Computed values

* (10-11)-oriented Fe2P-type Pd2Ge surface: RPBE surface energy σ 1.0 J/m²